Computed values

[DFT (PBEsol)] Sc9Al3N2 in P-3m1, No. 164: volume of the unit cell = 252.1 Å³, number of formula units Z = 1
[DFT (PBE)] PtInPb in Imma: volume of the unit cell = 281.7 Å³, number of formula units Z = 4
[r2SCAN meta-GGA] TiFeRuSi in F-43m, No. 216: volume of the unit cell (Z = 4) = 197.3 Å³
[PET-OMAD-S (machine-learned potential)] CsAlS2 in Ama2, No. 40: volume of the unit cell = 532.9 Å³, number of atoms in the cell = 16
[DFT-LDA] ZrRhPdAl in F-43m, No. 216: volume of the unit cell = 247.7 Å³, number of atoms in the cell = 16, volume per atom = 15.48 Å³
[HSE06 hybrid DFT] L12 Fe3Pt in Pm-3m: volume of the unit cell = 53.99 Å³, number of atoms in the cell = 4
[DFT (PBEsol)] AgBr in P42/mnm: volume of the unit cell (8 atoms) = 242.8 Å³
[DFT (PBEsol)] YZrPt4Al2 in P-6m2, No. 187: volume of the unit cell (Z = 1) = 140.7 Å³
[revTPSS] filled skutterudite PrRu4P12: volume of the unit cell (34 atoms) = 519.5 Å³
[PBE+D3] Co2Al5 in P63/mmc: volume of the unit cell (28 atoms) = 373.5 Å³
[HSE06+D3] C6H4BrNO in P21 (remark: doubtful: it relaxed to a cell whose proportions differ from the given one's by over 8%): volume of the unit cell (26 atoms) = 330.1 Å³, volume per atom = 12.70 Å³
[PET-OMat-S+D3(BJ) (machine-learned potential)] TiSn2S3Se3 in R3, No. 146: volume of the unit cell (hexagonal axes, Z = 3) = 618.7 Å³
[DFT (PBEsol)] BiFeB2O6 in R-3 (remark: not the ground state): volume of the unit cell (hexagonal axes) = 323.2 Å³, number of formula units Z = 3
[TPSS] CdZn2S3 in P3m1, No. 156: volume of the unit cell (Z = 2) = 260.9 Å³, volume per atom = 21.74 Å³
[r2SCAN meta-GGA] YTiS in P4/nmm, No. 129: volume of the unit cell (Z = 2) = 124.8 Å³
[DFT-LDA] Hf2Au3Cu in P4mm, No. 99: volume of the unit cell (6 atoms) = 99.98 Å³
[r2SCAN meta-GGA] BaSe3 (barium triselenide) in P-421m, No. 113: volume of the unit cell (8 atoms) = 231.5 Å³, volume per atom = 28.94 Å³
[PET-OMAD-S+D3(BJ) (machine-learned potential)] ordered In0.5Ga0.5Te in P63mc, No. 186: volume of the unit cell (8 atoms) = 242.3 Å³
[SevenNet-l3i5 (machine-learned potential)] ordered PdGe0.5Si0.5 in Pmma, No. 51: volume of the unit cell = 124.3 Å³, number of atoms in the cell = 8
[BEEF-vdW] hexagonal vanadium diboride: volume of the unit cell = 23.51 Å³, number of formula units Z = 1
[r2SCAN meta-GGA] TiGeN2O in Cc, No. 9: volume of the unit cell = 307.4 Å³, number of atoms in the cell = 20, volume per atom = 15.37 Å³
[r2SCAN meta-GGA] Ga3Al2N3P2 in R3m, No. 160: volume of the unit cell (hexagonal axes) = 432.9 Å³, number of formula units Z = 3
[DFT-LDA] ordered InAs0.25P0.75 in Pm-3m, No. 221: volume of the unit cell (8 atoms) = 163.8 Å³
[r2SCAN+rVV10] YZr2N3 in P-3m1, No. 164: volume of the unit cell (6 atoms) = 76.14 Å³